First-principles data

Ru2Ge3 [#116] | DFT-r2SCAN | unit-cell volume (20 atoms) 305.2 Å³
Ti2SiSbTe2 [#115] | rVV10 | unit-cell volume 128.7 Å³ | number of formula units Z 1
Ta2NbC3 [I4/mmm] | DFT-PBEsol | unit-cell volume (12 atoms) 131.8 Å³
LaPtI [#164] | r²SCAN+D3(BJ) | unit-cell volume 194.6 Å³ | number of atoms in the cell 6